Computed values

Sc7Ge2Te2 [Imm2]
functional: DFT (r2SCAN)
nearest neighbours (Sc–Ge): 2.72 Å
nearest neighbours (Sc–Te): 2.85 Å